{"compound": "γ-Ca2GeO4", "system": "Ge_{i} center", "method": "DFT-HSE06", "remark": "further charges may be stable", "zero phonon line (hole capture at charge +1) [eV]": 3.43, "relaxation energy (hole capture at charge +1) [eV]": 1.37, "emission peak if radiative (hole capture at charge +1) [eV]": 2.06, "emission width at 300 K (hole capture at charge +1) [eV]": 0.72}
{"compound": "Hf3ZrV4C6N2", "space_group": "Pm", "method": "DFT-r2SCAN", "density [g/cm³]": 9.129, "mean distance to the nearest neighbour [Å]": 2.168, "lattice constant a [Å]": 5.450, "lattice constant b [Å]": 3.143, "lattice constant c [Å]": 10.05, "β of the conventional cell [°]": 100.4}
{"compound": "PtAg2Au5", "space_group": "Pbam", "method": "DFT-r2SCAN", "reflectance (450 nm) [%]": 53, "reflectance (550 nm) [%]": 59, "reflectance (633 nm) [%]": 66, "reflectance (650 nm) [%]": 67}
{"compound": "Sr2LaTa3O11", "space_group": "Immm", "system": "(010) face, outermost layer a half-occupied layer of O, subsurface a half-occupied layer of O and Sr2LaTa3O3", "method": "DFT-r2SCAN", "filled surface states above valence top [eV]": 0.66, "empty surface states below conduction bottom [eV]": 0.68, "tensile surface stress averaged over directions [N/m]": 0.6}
{"compound": "MgTcF6", "space_group": "P-31c", "method": "DFT-r2SCAN", "Neel temperature [K]": 2.2, "mean field temperature [K]": 4.4, "Curie Weiss temperature [K]": -3.3, "magnon bandwidth [meV]": 0.80, "fastest magnon speed [km/s]": 0.46, "slowest magnon speed [km/s]": 0.15}
{"compound": "CaLaGaO4", "space_group": "Pnma", "system": "at a temperature of 600 K", "method": "DFT-r2SCAN", "lattice thermal conductivity within one 100 nm grain (a) [W/(m K)]": 1.9, "lattice thermal conductivity within one 100 nm grain (b) [W/(m K)]": 3.2, "lattice thermal conductivity within one 100 nm grain (c) [W/(m K)]": 2.5}
{"compound": "Ta2S", "space_group": "Pbcm", "system": "at a temperature of 300 K", "method": "DFT-r2SCAN", "median speed (heat carriers along the best direction) [km/s]": 1.6, "median lifetime (heat carriers along the best direction) [ps]": 25}
{"compound": "YPdAuSn", "space_group": "F-43m", "method": "DFT-r2SCAN", "colour CIELAB (L*)": 81, "colour CIELAB (a*)": 8, "colour CIELAB (b*)": 20, "colour CIELAB (C*)": 21}